We ran r2SCAN+rVV10 on P63/mmc Hf(0001) on P4/nmm BiOI(001) and found that its shortest distance across the interface is 2.95 Å.
When the hexagonal La(0001)/HfSiO4(101) interface is calculated with r2SCAN+rVV10, the shortest distance across the interface is 2.36 Å and the interfacial dipole is 1.07 eV.
When the YZn(100)/SrHfO3(101) interface is calculated with r2SCAN+rVV10, the shortest distance across the interface is 2.30 Å and the interfacial dipole is 1.36 eV.
When the Fe2B(101)/MgSiN2(100) interface is calculated with r2SCAN+rVV10, the shortest distance across the interface is 1.96 Å and the interfacial dipole is 0.47 eV.
We ran r2SCAN+rVV10 on the ThSe(100)/Si(100) interface and found that its shortest distance across the interface is 2.64 Å and its interfacial dipole is -2.12 eV.
We ran r2SCAN+rVV10 on Fm-3m Ag(100) on I4/mcm SrS2(112) and found that its shortest distance across the interface is 2.50 Å and its interfacial dipole is 1.07 eV.
When the monoclinic MoO2(10-1)/HfO2(011) (Pbca) interface is calculated with r2SCAN+rVV10, the shortest distance across the interface is 1.87 Å and the interfacial dipole is 1.60 eV.
We ran r2SCAN+rVV10 on R-3m GeSb2Te4(0001) on Fd-3m Si(111) and found that its shortest distance across the interface is 2.66 Å.
We ran r2SCAN+rVV10 on the PtGeSe(010)/tetragonal PbTiO3(210) interface and found that its shortest distance across the interface is 2.18 Å and its interfacial dipole is 0.418 eV.
When the VTc(110)/ZnGa2O4(110) interface is calculated with r2SCAN+rVV10, the shortest distance across the interface is 1.89 Å and the interfacial dipole is -0.40 eV.
We ran r2SCAN+rVV10 on P63/mmc Re(0001) on P3121 AlAsO4(0001) and found that its shortest distance across the interface is 2.01 Å and its interfacial dipole is 0.184 eV.
When the cubic C(100)/SnF4(001) interface is calculated with r2SCAN+rVV10, the shortest distance across the interface is 2.56 Å.
We ran r2SCAN+rVV10 on the NiCl2(0001)/Si(111) interface, lattice match 2 and found that its shortest distance across the interface is 3.37 Å.
When the trigonal GeO2(10-11)/CuAlTe2(110) interface is calculated with r2SCAN+rVV10, the shortest distance across the interface is 1.72 Å.
When the MgPd(110)/AgInTe2(110) interface is calculated with r2SCAN+rVV10, the shortest distance across the interface is 2.60 Å and the interfacial dipole is -0.47 eV.
When the TaB(010)/Ca3SiO(001) interface is calculated with r2SCAN+rVV10, the shortest distance across the interface is 2.71 Å and the interfacial dipole is 2.47 eV.
When the PdSb2(100)/AgInO2(01-12) interface is calculated with r2SCAN+rVV10, the shortest distance across the interface is 2.76 Å and the interfacial dipole is -0.218 eV.
When the NiTe2(0001)/Nb2O5(100) interface is calculated with r2SCAN+rVV10, the shortest distance across the interface is 3.02 Å and the interfacial dipole is -0.334 eV.
We ran r2SCAN+rVV10 on the TiAl(101)/rhombohedral MoS2(0001) interface and found that its shortest distance across the interface is 2.42 Å and its interfacial dipole is -0.47 eV.
When P63/mmc Nb2AlC(0001) on Pnma MoO3(100) is calculated with r2SCAN+rVV10, the shortest distance across the interface is 1.98 Å and the interfacial dipole is -1.75 eV.
When the LaSn3(110)/cubic La2O3(110) interface is calculated with r2SCAN+rVV10, the shortest distance across the interface is 2.23 Å and the interfacial dipole is 1.84 eV.
When the Mo(111)/WO3(001) interface is calculated with r2SCAN+rVV10, the shortest distance across the interface is 1.95 Å and the interfacial dipole is -2.10 eV.
We ran r2SCAN+rVV10 on Fm-3m HfN(100) on P63/mmc MoSe2(0001) and found that its shortest distance across the interface is 2.88 Å and its interfacial dipole is -2.15 eV.
We ran r2SCAN+rVV10 on the LaZn(100)/In2Se3(10-10) interface and found that its shortest distance across the interface is 2.73 Å.
We ran r2SCAN+rVV10 on Im-3m Ta(110) on P21/c Ca3WO6(10-1) and found that its shortest distance across the interface is 2.14 Å and its interfacial dipole is 1.99 eV.
When the Si(111)/NaNO3(0001) interface is calculated with r2SCAN+rVV10, the shortest distance across the interface is 1.60 Å.
When the ZrB12(110)/rhombohedral LaAlO3(11-20) interface is calculated with r2SCAN+rVV10, the shortest distance across the interface is 1.44 Å and the interfacial dipole is 1.49 eV.
When the BaTiSi3O9(0001)/ScPO4(100) interface is calculated with r2SCAN+rVV10, the shortest distance across the interface is 1.68 Å and the interfacial dipole is 0.25 eV.
We ran r2SCAN+rVV10 on the ZrS(001)/triclinic HfZrO4(001) [baddeleyite (001)] interface and found that its shortest distance across the interface is 2.16 Å and its interfacial dipole is -0.289 eV.
When Cmcm La3TaO7(001) on P-4m2 CdZnTe2(100) [zincblende (110)] is calculated with r2SCAN+rVV10, the shortest distance across the interface is 2.21 Å.
We ran r2SCAN+rVV10 on P63/mmc Ti(0001) on P63/mmc NiSb(0001), fit 2 and found that its shortest distance across the interface is 2.35 Å and its V_CPD is 0.0206 eV.
We ran r2SCAN+rVV10 on the PdSi(011)/Sr3P4(010) interface and found that its shortest distance across the interface is 2.24 Å and its interfacial dipole is 1.51 eV.